First-principles data

We ran HSE on monoclinic RbKCuCl$_{4}$ [P2$_{1}$/m, no. 11] and found that its maximum absolute site-projected moment within Cu spheres is 0.67 μ_B.
We ran r²SCAN on orthorhombic Mn$_{2}$GaO$_{6}$ [Pnnm, no. 58] and found that its ΔH$_{f}$ is -1.82 eV per atom.
We ran PBEsol+D3(BJ) on tetragonal CsNa$_{2}$BN$_{2}$ [I4/mmm, no. 139] (remark: doubtful) and found that its hole eff. mass (directional harmonic avg.) is 2.584 m_0.
When rhombohedral Mg$_{2}$MnSnO$_{6}$ [R3, no. 146] (600 K) is calculated with r2SCAN+U, the heat-carrier mean free path (median) is 33 nm, the κ-weighted median phonon speed is 4.2 km s⁻¹ and the median lifetime of heat-carrying phonons is 6.7 ps.
When Ga2SeS2 [Cc] is calculated with r²SCAN, the valence-band hole effective mass at an angle of 3° to c is 0.64 m_0, the m$_{h}$ at 3° to the (100) plane normal is 2.7 m_0 and the hole effective mass along [010] is 7.7 m_0.
When Tm6UO12 [R-3] is calculated with r²SCAN, the electron Fröhlich parameter α$_{e}$ is 10.1 and the averaged LO-phonon energy E$_{LO}$ is 65 meV.
When triclinic Bi$_{6}$ZnO$_{4}$(AsO$_{4}$)$_{4}$ [P1, no. 1] is calculated with r²SCAN, the average QTAIM atomic volume of Bi is 18.7 Å3, the average QTAIM atomic volume of Zn is 10.3 Å3, the average QTAIM atomic volume of As is 7.7 Å3 and the average QTAIM atomic volume of O is 14.4 Å3.
We ran r2SCAN+rVV10 on ThSn2N [P4/nmm] and found that its density is 8.55 g/cm^3, its E$_{compound}$ − E$_{competing}$ phases is 27 meV atom⁻¹, its E$_{coh}$ per atom is 5.55 eV per atom and its density of states at the Fermi level is 0.25 per eV per atom.
We ran r²SCAN on tetragonal Pt$_{2}$RhSn [P4/mmm, no. 123] and found that its superconducting pairing gap is 0.038 meV, its London penetration length is 70 nm, its coherence length is 1300 nm, its renormalized Sommerfeld coefficient γ$_{0}$(1 + λ$_{ep}$) is 9.0 mJ/(K² mol of formula units), its spin-summed Fermi-level DOS is 0.68 per eV per atom and its unscreened plasma energy ħω_pl is 3.4 eV.
We ran r²SCAN on trigonal SrHfTeO$_{6}$ [P-31c, no. 163] and found that its convex hull distance ΔE$_{hull}$ is 12 meV atom⁻¹, its E$_{coh}$ per atom is 5.62 eV per atom, its density is 6.13 g/cm^3 and its DFT+SOC formation energy is -2.555 eV per atom.
We ran r²SCAN on Ru6Ga5Sb [Immm] and found that its atomic volume is 14.0 Å^3/atom.
When a Sb-on-Se antisite defect (SbSe) in monoclinic YSbSe$_{3}$ [P2$_{1}$/m, no. 11] (lattice site 2e (0.42, 0.25, 0.34), growth environment where the defect forms most readily) is calculated with r2SCAN+rVV10 with HSE06 band edges, the formation energy for E$_{F}$ in the middle of the band gap is 1.08 eV.